tetragonal SrAg2SiSe4 [I-42m, #121] by r2SCAN meta-GGA => net magnetic moment 0.00 μB per formula unit
orthorhombic Sc2Hf5N8 [Immm, #71] by r2SCAN meta-GGA => magnetic moment 0.00 μB per formula unit
triclinic Lu4Cu6S9 [P-1, #2] by r2SCAN meta-GGA => net magnetic moment 0.00 μB/formula unit
Rb2FeVO5 [P212121] by r2SCAN meta-GGA => total magnetic moment per formula unit 0.00 μB